4H SiC (11-20)/rhombohedral Ga2O3 (01-12)
functional: r2SCAN+rVV10
work of separation W_sep: 3.80 J/m2
shortest distance across the interface: 1.67 Å
interface dipole: 0.81 eV

Re (0001)/Al2O3 (0001) (corundum type) interface
functional: r2SCAN+rVV10
remark: this method failed a lab check: a work of adhesion's change between two substrates
work of separation W_sep: 1.16 J/m2
work of adhesion (limited to the metal's work of cohesion): 1.16 J/m2
contact angle: 130 deg

Pb2OClF (001)/CuInS2 (101)
functional: r2SCAN+rVV10
work of separation W_sep: 0.864 J/m2
shortest distance across the interface: 2.11 Å
interface dipole: -0.116 eV

MoP (10-10)/MgSe2 (100)
functional: r2SCAN+rVV10
remark: this method failed a lab check: work of separation
work of separation W_sep: 0.67 J/m2

P4/mmm MnGa(001) on Fm-3m LaS(100)
functional: r2SCAN+rVV10
work of separation W_sep: 1.65 J/m2
shortest distance across the interface: 3.04 Å
work function of MnGa minus that of LaS: 2.70 eV

K (110)/SrO-terminated cubic perovskite-structured SrTiO3 (001) interface
functional: r2SCAN+rVV10
remark: this method failed a lab check: a work of adhesion's change between two substrates
work of separation W_sep: 0.31 J/m2
work of adhesion (limited to the metal's work of cohesion): 0.26 J/m2
contact angle: 0 deg

Au (110)/KSmS2 (0001), lattice match 3
functional: r2SCAN+rVV10
remark: this method failed a lab check: work of separation
work of separation W_sep: 0.448 J/m2

LiRhO2 (10-14)/NaCl (110)
functional: r2SCAN+rVV10
work of separation W_sep: 0.899 J/m2
shortest distance across the interface: 2.39 Å
interface dipole: 0.0900 eV